Computed values

Task: estimate the r2SCAN meta-GGA result for CdSeS [P213].
Answer: unit cell volume (12 atoms) 276.1 Å³ and volume per atom 23.01 Å³

Q: What does MACE-MPA-0 (machine-learned potential) give for Ti4CN3 [C2/m]?
A: The conventional cell volume (16 atoms) is 154.2 Å³ and the volume per atom is 9.639 Å³.

Task: estimate the MACE-MPA-0 (machine-learned potential) result for Sr4MgTi3O10 [I-4m2].
Answer: unit cell volume 493.4 Å³ and number of atoms in the cell 36

Task: estimate the SCAN result for zincblende magnesium selenide.
Answer: volume of the conventional unit cell (8 atoms) 209.2 Å³ and volume per atom 26.15 Å³

Q: What does r²SCAN+U give for KLiO [Cmce]?
A: The volume of the conventional unit cell is 348.7 Å³ and the number of formula units Z is 8.

Task: estimate the r²SCAN+rVV10 result for RhAu8 [I4/mmm].
Answer: unit cell volume (18 atoms) 302.4 Å³ and volume per atom 16.80 Å³

Q: What does GGA-PBEsol give for MoV2NbS6 [R3]?
A: The unit cell volume (hexagonal axes, Z = 3) is 481.8 Å³.

Q: What does r2SCAN meta-GGA give for WSc2N4 [P2/c]?
A: The unit cell volume is 169.4 Å³ and the number of formula units Z is 2.